YZr₂N₃ (I4/mmm, No. 139) by GGA-PBEsol -> magnetic moment 0.00 μB per formula unit
defect pyrochlore RbNiCrF₆ (Imma, No. 74) by r2SCAN+U+rVV10 -> net moment 1.00 μB/formula unit
MoBr3 (Pm-3m) by r2SCAN+SOC (remark: not the ground state; doubtful: the run may have ended in a false, metastable or unconverged electronic or spin state) -> magnetic moment 0.00 μB/formula unit
HgSn₁₁(C₂O₄)₁₂ (C2, No. 5) by r2SCAN+rVV10 -> total spin moment per formula unit 0.00 μB
manganese(II) telluride (MnTe) (R3̄m, No. 166) by GGA-PBEsol -> magnetic moment 0.00 μB per formula unit
NiHf11O24 (P1) by r2SCAN meta-GGA -> total magnetic moment 0.00 μB/formula unit
Mg₃Ta₂O₈ (I4₁/a, No. 88) by r2SCAN meta-GGA -> net moment 0.00 μB/formula unit
lithium manganate (LiMn₂O₄) (P4₃32, No. 212) by r2SCAN+U -> magnetic moment per formula unit 2.00 μB
vanadium(III) oxyfluoride (VOF) (R3̄m, No. 166) by GGA-PBEsol (remark: another spin order may be lower) -> magnetic moment 2.00 μB per formula unit
BaPbFeBiO₆ (F4̄3m, No. 216) by GGA-PBEsol (remark: another spin order may be lower) -> magnetic moment 2.95 μB per formula unit
PbAs2O6 (P-31m) by r2SCAN meta-GGA -> net magnetisation per formula unit 0.00 μ_B
SrPb₇Zr₄Ti₄O₂₄ (Fmm2, No. 42) by r2SCANh -> magnetic moment 0.00 μB/formula unit
Fe₇Co (Im3̄m, No. 229) by r2SCAN+rVV10 -> magnetic moment 20.18 μB per formula unit
foordite (tin niobate) by r2SCAN+rVV10 -> magnetic moment per formula unit 0.00 μB
Cd₈InAl₇Sb₈Te₈ (P1, No. 1) by HSEsol -> magnetic moment 0.00 μB per formula unit
CoPt4Cu5 (P-1) by MS-PBEl -> net magnetisation per formula unit 2.68 μ_B